Simulation summary

Formula  Space group  Functional  Result
CdZn3Sn4N8  P1  r²SCAN+rVV10  net magnetic moment 0.00 μB per formula unit
Sr2LaH5O  Imm2  HSE06  net moment 0.00 μB per formula unit
Ac2CuO6Sn  P2_1/c, #14  r²SCAN+rVV10  total spin moment 0.00 μB/formula unit
HfSiTi2  Cmcm, #63  r2SCAN  net moment per formula unit 0.00 μB